DFT results

We ran PET-OMat-S (machine-learned potential) on HfSi4W2Zr [No. 6] and found that its unit cell volume is 252.4 Å³ and its number of atoms in the cell is 16.
We ran r²SCAN+rVV10 on In5Sn3Ta4S8 [P3m1] and found that its unit cell volume (20 atoms) is 434.0 Å³.
We ran SevenNet-0 (machine-learned potential) on Ge2Ru2Sr [No. 139] and found that its unit cell volume (Z = 2) is 197.6 Å³ and its volume per atom is 19.76 Å³.
We ran GGA-PBEsol on wurtzite boron nitride and found that its unit cell volume is 23.53 Å³ and its number of formula units Z is 2.
We ran GGA-PBE on nickel [No. 139] and found that its unit cell volume (2 atoms) is 21.64 Å³.
We ran GGA-PBE on InGaZnO4 [R3m] and found that its unit cell volume (hexagonal axes) is 254.2 Å³ and its number of formula units Z is 3.
We ran r2SCAN meta-GGA on InNaTe2 [No. 122] and found that its unit cell volume (16 atoms) is 612.6 Å³ and its volume per atom is 38.29 Å³.
When AuCd3 [No. 221] is calculated with GGA-PBE, the unit cell volume is 81.79 Å³ and the number of formula units Z is 1.
When Au2In3P5 [No. 123] is calculated with GGA-PBEsol, the unit cell volume is 203.3 Å³ and the number of atoms in the cell is 10.
When MoSe2Te2W [No. 156] is calculated with optB88-vdW, the unit cell volume (6 atoms) is 143.9 Å³ and the volume per atom is 23.98 Å³.
We ran r2SCAN meta-GGA on BiCuIn2Sn [No. 156] and found that its unit cell volume is 128.4 Å³, its number of atoms in the cell is 5 and its volume per atom is 25.68 Å³.
We ran rVV10 on carbon ditelluride [No. 136] and found that its unit cell volume (6 atoms) is 210.3 Å³.
When BrCl3Cr4Mg4P4 [No. 44] is calculated with SevenNet-l3i5 (machine-learned potential), the unit cell volume is 756.2 Å³ and the number of atoms in the cell is 32.
When Ba2O6RuSn [No. 123] is calculated with HSE06 hybrid DFT (remark: doubtful), the unit cell volume is 133.6 Å³ and the number of formula units Z is 1.
When V4C3Si [P63/mmc] is calculated with GGA-PBEsol, the unit cell volume is 158.4 Å³ and the number of formula units Z is 2.
We ran r2SCAN meta-GGA on Br5ClLi4Rb2 [No. 5] and found that its unit cell volume (24 atoms) is 644.5 Å³.
We ran PET-MAD-S 1.6 (machine-learned potential) on Hf2SiSn [P21/m] and found that its unit cell volume (8 atoms) is 157.7 Å³.
We ran r²SCAN+U+rVV10 on Cl5Cs3Ni [No. 140] and found that its unit cell volume is 1197 Å³ and its number of atoms in the cell is 36.
When HgS2Te3Zn4 [No. 8] is calculated with Stillinger-Weber (force field), the unit cell volume is 516.9 Å³ and the number of formula units Z is 2.
We ran HSE06 hybrid DFT on Li2MgPbSSe3 [No. 1] and found that its unit cell volume (8 atoms) is 203.5 Å³.
When MoO7P2 [No. 2] is calculated with r²SCAN+U, the unit cell volume (Z = 1) is 137.0 Å³.
When Mo2O8TiV [No. 2] is calculated with CHGNet 0.3.0 (machine-learned potential) (remark: doubtful: it relaxed to a cell whose proportions differ from the given one's by over 8%), the unit cell volume (Z = 1) is 136.6 Å³.
We ran DFT-LDA on Al4AsPSb2 [No. 25] and found that its unit cell volume (8 atoms) is 196.7 Å³.
We ran r2SCAN meta-GGA on TiTa6W5 [Immm] and found that its unit cell volume is 405.6 Å³, its number of formula units Z is 2 and its volume per atom is 16.90 Å³.